Calculated properties

[r2SCAN meta-GGA] SrMn₂P₂ [I4/mmm]: electron mass m* in the basal (ab) plane = 1.2 m₀, electron m* (∥ c) = 0.62 m₀
[r2SCAN meta-GGA] Cu₆MgO₈ [Fm3̄m]: average phonon frequency ⟨ω⟩ = 357 1/cm, Debye temperature from the mean phonon frequency = 685 K, widest phononic band gap = 0 1/cm, zero-point energy = 66.5 meV atom⁻¹, constant-volume specific heat capacity at 298 K = 0.537 J/g·K
[r2SCAN+rVV10] Sn₆TeSe₃S₂ [C2/m]: DOS at the Fermi level = 0.040 per eV per atom
[r2SCAN+SOC] α-ZrSi [Pnma]: computed band gap Eg = 0.00 eV; vs experimental value: band gap 0 eV (B27, metallic, no gap)